1. C6H14N4O4Te2 (P-1): rVV10 unit cell volume (30 atoms) 349.4 Å³
2. rhombohedral Bi2 Sr5 Te2 (R3): r²SCAN+rVV10 conventional cell volume (hexagonal axes) 3021 Å³, number of atoms in the cell 81
3. monoclinic Bi2 Cd3 Pd3 (Pm): PBEsol unit cell volume 161.8 Å³, number of atoms in the cell 8, volume per atom 20.23 Å³
4. BaH2B2O5 (Cm): PBE cell volume V (20 atoms) 225.2 Å³
5. TiPt3Au2 (Cmmm): PBEsol volume of the conventional unit cell (12 atoms) 186.3 Å³
6. eta-AuSn4 (Ccce): PBEsol unit cell volume (20 atoms) 497.4 Å³, volume per atom 24.87 Å³
7. orthorhombic C3 O1 Ti4 (Cmmm): vdW-DF cell volume 167.3 Å³, number of atoms in the cell 16
8. orthorhombic Ca1 O2 (Immm): HSE06 unit-cell volume 76.57 Å³, number of atoms in the cell 6
9. chalcopyrite AgInTe2: revPBE+D3 cell volume (16 atoms) 528.2 Å³, volume per atom 33.01 Å³
10. tetragonal Al1 In2 Mg1 (I-4m2): r2SCAN volume of the unit cell 175.4 Å³, number of atoms in the cell 8
11. trigonal Se (P3221): LDA unit cell volume (3 atoms) 69.03 Å³
12. BaTmCuS3 (P21/m): r2SCAN unit cell volume (12 atoms) 284.4 Å³
13. tetragonal ordered AlSb0.5As0.5 (P4/mmm): LDA unit-cell volume 81.19 Å³, number of atoms in the cell 4, volume per atom 20.30 Å³
14. orthorhombic As2 Be3 (Pmma): r2SCAN unit-cell volume 148.7 Å³, number of atoms in the cell 10
15. rhombohedral Ba1 Ga1 Ni1 Pd1 (R3m): r2SCAN conventional cell volume (hexagonal axes) 268.6 Å³, number of atoms in the cell 12
16. Zr4TcOs3 (Im-3m): r2SCAN unit cell volume 280.3 Å³, number of formula units Z 2
17. hexagonal Al3 Au1 Cu2 Zr3 (P-62m): vdW-DF-cx cell volume V 153.9 Å³, number of atoms in the cell 9, volume per atom 17.10 Å³
18. hexagonal Al1 N1 V2 (P63/mmc): r²SCAN+D3(BJ) unit-cell volume 90.41 Å³, number of formula units Z 2
19. 2H-WSSe (P63mc): GFN1-xTB (tight binding) cell volume V 106.6 Å³, number of atoms in the cell 6
20. rhombohedral F6 Ni1 Ti1 (R-3): r²SCAN+U unit cell volume (hexagonal axes) 302.9 Å³, number of formula units Z 3, volume per atom 12.62 Å³
21. hexagonal B36 Sc1 V17 (P6/mmm): r2SCAN unit cell volume (54 atoms) 424.4 Å³
22. K2AuBr3Cl (Amm2): HISS cell volume V (Z = 2) 468.7 Å³, volume per atom 33.48 Å³
23. monoclinic B2 In1 N2 Sb1 (Cm): PBE+D4 unit cell volume 186.2 Å³, number of atoms in the cell 12
24. hexagonal Sb3 Sc3 Zr2 (P63/mcm): r2SCAN cell volume 365.6 Å³, number of atoms in the cell 16